DFT results

orthorhombic AlIrMo [Imma] was studied in DFT (PBEsol) (remark: without LO-TO splitting), where its highest Γ-point phonon frequency equals 378 cm-1. Within DFT (PBEsol), monoclinic CrNbO₆Sr₂ [C2/m] (under uniaxial strain of +2% in the [010] direction) (remark: not the ground state; without LO-TO splitting) is found to have a highest Γ-point phonon frequency of 795 cm-1. Within GFN1-xTB (tight binding), trigonal CSi₃ [P3̄m1] (under uniaxial strain of +1% in the [112̄0] direction) (remark: without LO-TO splitting) is found to have a highest Γ-point phonon frequency of 658 cm-1. Co8N [Fm-3m] (+3% shear strain between [001] and [110]) was studied in r2SCAN meta-GGA (remark: without LO-TO splitting), where its highest Γ-point phonon frequency equals 518 cm-1.